Simulation summary

r²SCAN predicts that Al2CuNiRu in I4mm, tetragonal (+2.4% uniaxial strain along [110], other dimensions held) has a density of states within about 0.2 eV of the Fermi energy of 0.432 states/eV per atom, an intraband plasma frequency ωp (isotropic average) of 5.102 eV, a direction-averaged resistivity scaling figure of merit (ρ0λ) of 10.68 10⁻¹⁶ Ω m², a strain energy of 7.095 meV/atom and a uniaxial tensile stress (negative in compression) of 7.341 GPa. r²SCAN gives GaPt9V2 in P4/mmm, tetragonal an absolute local spin moment on V including SOC of 1.44 μ_B. r²SCAN gives Ru3LuB2 in P6/mmm, hexagonal a color coordinate L* of 74, a colour parameter a* of 11, a b* value of 4 and a C* (CIELAB color) of 11. revTPSS gives PtIrRuMo3 in Amm2, orthorhombic (at 8 GPa) a density of states within about 0.4 eV of the Fermi energy of 0.766 states/eV per atom. r2SCAN+rVV10 with HSE06 band edges gives S_F in NbOF3 in Cmcm, orthorhombic (site 8g at 0.22 0.29 0.25) (remark: further charges may be stable) a zero-phonon transition energy for hole capture by the q = -1 defect of 3.19 eV, a relaxation energy for hole capture in charge state -1 of 1.30 eV, an average phonon energy for hole capture in charge state -1 of 66 meV, a HR factor S, lower limit (h⁺ capture, charge state -1) of 19.8, a classical nonradiative hole-trapping barrier (defect charge -1 before capture) of 0.68 eV and a luminescence band maximum for radiative capture of a hole by the defect with charge -1 of 1.88 eV. r2SCAN with HSE06 band edges gives Sc_V in ScVO8Se2 in P2_1/c, monoclinic (remark: further charges may be stable) an ε(2−/0) − Ev of 2.54 eV, an Ec − ε(2−/0) of 1.41 eV, an ε(3−/2−) − Ev of 3.46 eV and an Ec − ε(3−/2−) of 0.50 eV. r2SCAN+rVV10 predicts that SnO in I4/m has a unit cell dimension a of 10.21 Å, a cell parameter along the c axis of 3.259 Å, a calculated density of 5.262 g/cm^3, a ⟨dNN⟩ of 2.104 Å, a shortest O–neighbor distance in the first coordination shell of 2.104 Å and a distance from oxygen to the furthest atom in its first coordination sphere of 2.129 Å. In the lab, SnO (cubic or tetragonal) shows a density of 6.446 g/cm³. r2SCAN+rVV10 predicts that ordered W0.25Mo0.75S2 in P-6m2, hexagonal has a ΔE_hull of 0.0 meV/atom, an E_coh of 5.22 eV per atom, a calculated density of 5.57 g/cm^3 and a formation energy E_f calculated with spin–orbit coupling (SOC) of -0.965 eV per atom. r²SCAN gives Ru2Sm3Ge2 in Pbcm, orthorhombic (remark: metallic, and in good metals electrons carry most of the heat) a K/G of 2.48, a compressional wave velocity of 4.19 km/s, a vt of 2.15 km/s, a Debye sound velocity vD of 2.40 km/s, a Debye temperature θD of 257 K and a minimum lattice thermal conductivity of 0.61 W m-1 K-1. r²SCAN predicts that Pt4YSrSi4 in P4mm, tetragonal has a volume per atom of 18 Å³/atom. r²SCAN gives Ba2H3Cl in P-3m1, trigonal a zz component of the Ba electric-field-gradient tensor in its principal axis system of 8.72 ×10²¹ V/m², a quadrupole asymmetry parameter for barium of 0.00, an absolute value of eQV_zz/h at the barium nucleus of 49.8 MHz, a highest-frequency Ba NQR line of 24.9 MHz, a zz component of the Cl electric-field-gradient tensor in its principal axis system of -0.55 ×10²¹ V/m² and a quadrupole asymmetry parameter for chlorine of 0.00. r²SCAN predicts that BiSnMg14 in Amm2, orthorhombic has an ωp of 5.17 eV, a Fermi velocity vF (rms) of 8.07 ×10⁵ m/s, an electrical resistivity times electron MFP of 15.7 ×10⁻¹⁶ Ω m², an ωp,min of 4.98 eV, a largest principal plasma frequency of 5.30 eV and an electrical resistivity times electron mean free path (ρ·λ) for transport along the best axis of 14.9 ×10⁻¹⁶ Ω m². r²SCAN gives RuZr2Sc in Immm, orthorhombic a density of states at the Fermi level of 0.62 per eV per atom. r²SCAN predicts that FeMgSc2 in P4/mmm, tetragonal has an absorption cross section per particle volume (C_abs/V) for a small sphere immersed in water, 400 to 700 nm of 20 μm²/μm³ and an absorption cross section per particle volume (C_abs/V) for a small sphere immersed in water, 700 to 1350 nm of 6.8 μm²/μm³. r2SCAN+rVV10 with HSE06 band edges predicts that Pnma Ca2Si(011) on Cmcm Ta3N5(001) has a hole barrier from the film into the substrate of 2.28 eV and an electron barrier from the substrate into the film of 0.723 eV. r2SCAN+rVV10 predicts that SnPb3Se4 in P4/mmm, tetragonal has a color coordinate L* of 78, a colour parameter a* of 0.00, a b* value of -7 and a C* (CIELAB color) of 7. GGA-PBEsol gives Pb2Ag2LaSr in P-3m1, trigonal a density of states within about 0.2 eV of the Fermi energy of 0.440 states/eV per atom, a G_VRH of 26.54 GPa, an E_VRH of 66.50 GPa, an elastic modulus C11 of 105.0 GPa, an elastic modulus C12 of 28.94 GPa and an elastic modulus C13 of 27.45 GPa. r2SCAN+U gives MnBaO3 in P6_3cm, hexagonal a minimum manganese–oxygen bond distance d_min of 1.90 Å and a minimum barium–oxygen bond distance d_min of 2.82 Å. r2SCAN+rVV10 with HSE06 band edges gives V_S in ordered Hg0.5Cd0.5S in Pmn2_1, orthorhombic (site 2a at 0 0.08 0.62, in the growth that favours it most) (remark: further charges may be stable) a midgap formation energy of 0.99 eV. r²SCAN gives Bi2Ni2La in P4/nmm, tetragonal a ρλ along the worst axis of 32.1 ×10⁻¹⁶ Ω m². SevenNet-0 (machine-learned potential) predicts that delafossite AgLuO2 has a volume per atom of 16 Å³/atom. r2SCAN+rVV10 with HSE06 band edges predicts that hexagonal carbon(0001) deposited on tetragonal thorium tetrachloride (100) (remark: this method failed a lab check: a barrier's change between two metals on one substrate) has a barrier height ΦBn of 0.567 eV and a barrier height ΦBp of 4.51 eV. r²SCAN gives Rh2Mg3 in P4/mbm, tetragonal an avg. Bader vol. (Mg) of 6.2 Å³ and an avg. Bader vol. (Rh) of 32.4 Å³. r²SCAN predicts that In2Al3As5 in R-3m has a density of states within about 0.2 eV of the Fermi energy of 0.437 states/eV per atom.